Simulation summary

BaCa2Ag6 (P6/mmm, #191)
functional: r²SCAN
conventional cell volume (9 atoms): 228.4 Å³

Pd3Sn2As (Cmc2_1, #36)
functional: r²SCAN
conventional cell volume (Z = 4): 454.8 Å³
volume per atom: 18.95 Å³

ScTiN2 (R-3m, #166)
functional: GGA-PBEsol
conventional cell volume (hexagonal axes, 12 atoms): 121.0 Å³
volume per atom: 10.08 Å³

Re4Al3 (I4/mmm)
functional: r²SCAN
volume of the unit cell (Z = 2): 198.5 Å³

SrZn2O3 (Immm)
functional: GGA-PBEsol
cell volume V (12 atoms): 146.2 Å³

Ag2MgMnO4 (P2/c, #13)
functional: r²SCAN
cell volume V (16 atoms): 189.0 Å³

Pb2HfTiO6 (I4/m, #87)
functional: GGA-PBEsol
conventional cell volume: 256.7 Å³
number of formula units Z: 2

Co3WN5 (P3m1, #156)
functional: r²SCAN
cell volume V: 184.0 Å³
number of formula units Z: 2